Task: estimate the r2SCAN+SOC result for Co3Si (space group Pmmn).
Answer: magnetic hardness parameter κ 1.13, theoretical maximum energy product 249 kJ/m³ and spin magnetization μ₀M 1.12 T